First-principles data

compound  space group  system  theory  result
Ta3SBr7  Cm  [010] axis strained uniaxially by +3%  OFR2  R at 589 nm 24.67 %; index of refraction at 589 nm 2.918; k at 589 nm 0.381; index of refraction at 193 nm 2.569; k at 193 nm 1.466
In2SnF4  I4/mmm  -  G0W0+BSE  R at 589 nm 24.56 %; index of refraction at 589 nm 2.965
ordered Ta2Al0.5Ga0.5  Cmmm  -  LAK  R at 589 nm 52.20 %; index of refraction at 589 nm 3.572; k at 589 nm 2.998; index of refraction at 193 nm 1.651; k at 193 nm 2.419
BiTiCa2O6  R3  using the Ca2SnBiO6 cell parameters  DFT-PBEsol  R at 589 nm 11.80 %; index of refraction at 589 nm 1.864; k at 589 nm 0.501; index of refraction at 193 nm 1.765; k at 193 nm 1.289